Calculated properties

La<sub>2</sub>ScTiO<sub>6</sub> [P4/mmm] / PBE / cell volume (Z = 1): 129.7 Å³
Hg<sub>4</sub>Be<sub>3</sub>Se<sub>2</sub>Te<sub>5</sub> [R3m] / PBEsol / volume of the conventional unit cell (hexagonal axes, Z = 3): 1149 Å³ / volume per atom: 27.36 Å³
TiIrCoAl [F-43m] / optPBE-vdW / unit cell volume: 219.0 Å³ / number of formula units Z: 4
ordered In0.25Ga0.25Al0.5P [#6] / MACE-MPA-0 (machine-learned potential) / conventional cell volume: 177.8 Å³ / number of atoms in the cell: 8 / volume per atom: 22.23 Å³
SnZrBr6 [R-3] / HSE06 / unit cell volume (hexagonal axes, 24 atoms): 807.7 Å³
C14 zirconium dialuminide [P6<sub>3</sub>/mmc] / PBE / cell volume V (Z = 4): 212.9 Å³
CuAu-I-type platinum manganese / AM05 / conventional cell volume: 27.76 Å³ / number of formula units Z: 1 / volume per atom: 13.88 Å³
Hf<sub>3</sub>Ti<sub>2</sub>In [Cmmm] / r²SCAN / volume of the conventional unit cell (Z = 2): 244.4 Å³ / volume per atom: 20.37 Å³
Zr<sub>2</sub>TiCrN<sub>4</sub> [Imma] / PBEsol / unit cell volume (Z = 4): 329.5 Å³ / volume per atom: 10.30 Å³
Ni<sub>5</sub>Pt<sub>3</sub>GeSi<sub>7</sub> [Pm] / r²SCAN / unit-cell volume: 213.2 Å³ / number of formula units Z: 1
Gd3GaO6 [Cmc21] / r²SCAN / volume of the unit cell (40 atoms): 554.4 Å³ / volume per atom: 13.86 Å³
Ba<sub>4</sub>HfSnRu<sub>2</sub>O<sub>12</sub> [R-3m] / PBEsol / unit cell volume (hexagonal axes, 60 atoms): 852.0 Å³
Cs<sub>2</sub>AgCoI<sub>4</sub>Cl<sub>2</sub> [C2/m] / PBEsol / cell volume: 688.4 Å³ / number of atoms in the cell: 20
BaPd<sub>2</sub>Si [Pmmn] / PBEsol / cell volume (8 atoms): 177.1 Å³ / volume per atom: 22.14 Å³
YAu2 [I4/mmm] / r²SCAN+D3 / volume of the conventional unit cell (Z = 2): 122.9 Å³
WGeSi [I4mm] / PET-OMAD-S (machine-learned potential) / unit-cell volume: 84.82 Å³ / number of atoms in the cell: 6 / volume per atom: 14.14 Å³
Li<sub>7</sub>BaBi [P3m1] / PBEsol / conventional cell volume: 223.4 Å³ / number of atoms in the cell: 9 / volume per atom: 24.82 Å³
Ti6ReO14 [P-421m] / r²SCAN / volume of the conventional unit cell: 442.3 Å³ / number of atoms in the cell: 42
Sr3Pt7Au2 [R-3m] / r²SCAN / cell volume (hexagonal axes, Z = 3): 711.4 Å³ / volume per atom: 19.76 Å³
Ra<sub>2</sub>AcNbO<sub>6</sub> [C2/m] / HSE06 / cell volume (20 atoms): 343.6 Å³
Sr<sub>2</sub>Nb<sub>2</sub>Se<sub>7</sub> [Cmc2<sub>1</sub>] / r²SCAN / unit cell volume: 1232 Å³ / number of formula units Z: 4 / volume per atom: 28.00 Å³
Nb3Co3Ge2Si [P-6] / PBEsol / unit cell volume (9 atoms): 122.4 Å³
Ag3Au5Sn [Imm2] / r²SCAN / volume of the unit cell (Z = 2): 325.2 Å³
Al<sub>2</sub>Ni<sub>3</sub>As [R-3m] / LDA / volume of the conventional unit cell (hexagonal axes): 218.3 Å³ / number of atoms in the cell: 18 / volume per atom: 12.13 Å³
Ta<sub>6</sub>WSi [Pm-3] / optB88-vdW / volume of the conventional unit cell: 139.0 Å³ / number of formula units Z: 1
KSeO2Cl [P21/m] / PBEsol / cell volume V: 225.8 Å³ / number of formula units Z: 2
Ba<sub>2</sub>CaSb<sub>2</sub> [Ibam] / r²SCAN+rVV10 / conventional cell volume (20 atoms): 831.6 Å³ / volume per atom: 41.58 Å³
Cs<sub>2</sub>Sr(TeO<sub>3</sub>)<sub>2</sub> [R-3m] / r²SCAN+rVV10 / cell volume (hexagonal axes, 33 atoms): 711.5 Å³ / volume per atom: 21.56 Å³
VCr2P [I-4] / PBE / unit cell volume: 386.9 Å³ / number of formula units Z: 8
Ga<sub>5</sub>N<sub>2</sub>P<sub>2</sub>As [Cm] / MACE-MPA-0 (machine-learned potential) / unit-cell volume: 348.1 Å³ / number of formula units Z: 2
ZrTa<sub>2</sub>Se<sub>6</sub> [P-31m] / r²SCAN+D4 / volume of the unit cell: 211.6 Å³ / number of atoms in the cell: 9 / volume per atom: 23.51 Å³
RbSc<sub>5</sub>Te<sub>8</sub> [C2/m] / r²SCAN / cell volume: 902.4 Å³ / number of formula units Z: 2